crystal, symmetry, functional, result
ZrMo2Se4Te2, Cm, r²SCAN+D3(BJ), volume of the conventional unit cell 424.8 Å³; number of atoms in the cell 18
paraelectric hexagonal YMnO3, P6_3/mmc, PET-OMat-S (machine-learned potential), volume of the conventional unit cell 128.9 Å³; number of formula units Z 2
GeSSe, Cc, r²SCAN, volume of the conventional unit cell (12 atoms) 315.4 Å³
Co2Se2BrCl, Pmm2, r²SCAN+rVV10, volume of the conventional unit cell 119.4 Å³; number of formula units Z 1; volume per atom 19.90 Å³
Mg2LaTaSe6, R-3, GGA-PBEsol, "volume of the conventional unit cell (hexagonal axes, 30 atoms) 761.2 Å³"
intermetallic CoCuIn3, P3m1, r²SCAN, volume of the conventional unit cell (Z = 1) 90.41 Å³
Pb2ScO3F, P4/nmm, GGA-PBEsol, volume of the conventional unit cell 213.8 Å³; number of atoms in the cell 14; volume per atom 15.27 Å³
ErFeC (erbium iron carbide), P4_2/mmc, r²SCAN, volume of the conventional unit cell (Z = 2) 92.40 Å³
Ba2Cd2(PO4)2(TeO3), P2_1/c, r²SCAN, volume of the conventional unit cell (72 atoms) 1135 Å³
Sr2AmRuO6 (strontium americium ruthenium oxide), P2_1/c, r²SCAN, volume of the conventional unit cell 277.8 Å³; number of formula units Z 2
Ba2PtAu6Zn, C2/m, r²SCAN, volume of the conventional unit cell (Z = 2) 486.6 Å³
intermetallic Mg3Sn, Pm-3m, PET-OMAD-S (machine-learned potential), volume of the conventional unit cell (4 atoms) 87.09 Å³
orthorhombic PbCl2, -, r²SCAN, volume of the conventional unit cell 319.1 Å³; number of atoms in the cell 12; volume per atom 26.59 Å³
WCoGe, Pnma, r²SCAN, volume of the conventional unit cell (12 atoms) 158.6 Å³; volume per atom 13.21 Å³
Si3GeN4O2, P1, SevenNet-0+D3(BJ) (machine-learned potential), volume of the conventional unit cell 123.4 Å³; number of formula units Z 1
intermetallic NbWMo4, Cmm2, HSE12, volume of the conventional unit cell (Z = 2) 189.5 Å³; volume per atom 15.79 Å³